Computed values

According to the study of adsorption in HSE06 (starting from r²SCAN's structures), the (130) surface of orthorhombic magnesium zinc oxide Mg2ZnO3 (No. 71) has a H2O adsorption energy (HSE06) of -0.49 eV.